Calculated properties

## non-crystalline Si25Al4.3Ta4O66.6
a learned potential results
density: 2.803 g/cm³
number density: 64.643 atoms/nm³
mean coordination of the cations: 4.117

## K2Ca2(SO4)3 (space group P2_13)
r²SCAN results
density: 2.58 g/cm³
observed: density = 2.615 g/cm³ (calcium langbeinite, cubic, high-temperature phase, above 184 C, X-ray)

## SmAlSF4 (space group C2/m)
r2SCAN+rVV10 results
density: 4.88 g/cm³
energy above competing phases: 77 meV/atom

## amorphous As31Te69
r2SCAN+rVV10 results
remark: a learned potential made the glass
density: 5.53 g/cm³

## non-crystalline arsenic-selenium (41 at.% As and 59 at.% Se)
r2SCAN+rVV10 results
remark: a learned potential made the glass
density: 4.465 g/cm³
Young's modulus: 15.428 GPa
mean coordination: 2.417
mean bond length: 2.428 Å
formation energy: -0.039 eV/atom

## VRh2 (space group I4/mmm)
r²SCAN results
density: 10.49 g/cm³
mean distance to the nearest neighbour: 2.595 Å
lattice constant a: 2.709 Å
lattice constant c: 11.07 Å
mean distance from the V site to its 12 nearest neighbours: 2.633 Å

## MgPd2Ag3 (space group P6/mmm)
r²SCAN results
density: 8.349 g/cm³
mean distance to the nearest neighbour: 2.750 Å
lattice constant a: 5.278 Å
lattice constant c: 4.622 Å
mean distance from the Ag site to its 8 nearest neighbours: 2.704 Å

## non-crystalline indium-arsenic-selenium (16 at.% In, 5 at.% As and 79 at.% Se)
r2SCAN+rVV10 results
remark: a learned potential made the glass
density: 4.819 g/cm³
Young's modulus: 19.410 GPa
mean coordination: 2.720
mean bond length: 2.553 Å
formation energy: -0.163 eV/atom

## CoTiN2 (space group C2/m)
r²SCAN results
density: 6.25 g/cm³
energy above competing phases: 136 meV/atom
cohesive energy: 5.61 eV/atom
states at Fermi level: 0.11 per eV per atom

## CoS2 (space group Pa-3)
r²SCAN results
density: 4.84 g/cm³
energy above competing phases: -29 meV/atom
cohesive energy: 4.01 eV/atom
states at Fermi level: 0.32 per eV per atom
observed: density = 4.8 g/cm³ (cattierite, calculated from X-ray cell)

## amorphous iron-boron-carbon (82 at.% Fe, 13 at.% B and 5 at.% C)
r²SCAN results
remark: a learned potential made the glass
density: 7.368 g/cm³
mean coordination: 12.1
mean bond length: 2.489 Å
formation energy: 0.093 eV/atom

## BaMg2P2 (space group P-3m1)
r2SCAN+rVV10 results
density: 3.31 g/cm³
energy above competing phases: -120 meV/atom
cohesive energy: 3.73 eV/atom